{"formula": "TaV4W", "sg": "F-43m", "xc": "r2SCAN", "energy above hull [meV/atom]": 0.0, "cohesive energy [eV/atom]": 5.90, "states at Fermi level [per eV per atom]": 0.24, "unenhanced Sommerfeld coefficient [mJ/(mol K²)]": 3.36, "density [g/cm³]": 10.87, "formation energy with spin-orbit coupling [eV/atom]": -0.126}
{"formula": "C15 Os2Ce", "measured": "Sommerfeld coefficient 24 mJ/(mol K²) (C15 (MgCu2 type), polycrystal, fit 6-14 K, low-temperature upturn disregarded, specific heat)", "xc": "r2SCAN", "energy above hull [meV/atom]": 15, "cohesive energy [eV/atom]": 6.96, "states at Fermi level [per eV per atom]": 0.90, "unenhanced Sommerfeld coefficient [mJ/(mol K²)]": 6.36, "density [g/cm³]": 15.81, "formation energy with spin-orbit coupling [eV/atom]": -0.252}
{"formula": "Pt6B", "sg": "No. 70", "xc": "r2SCAN", "energy above hull [meV/atom]": 28, "cohesive energy [eV/atom]": 5.86, "states at Fermi level [per eV per atom]": 0.98, "unenhanced Sommerfeld coefficient [mJ/(mol K²)]": 16.24, "density [g/cm³]": 19.43, "formation energy with spin-orbit coupling [eV/atom]": -0.087}
{"formula": "Pd5Mg4Ca", "sg": "No. 123", "xc": "r2SCAN", "energy above hull [meV/atom]": 26, "cohesive energy [eV/atom]": 3.62, "states at Fermi level [per eV per atom]": 0.38, "unenhanced Sommerfeld coefficient [mJ/(mol K²)]": 9.0, "density [g/cm³]": 6.63}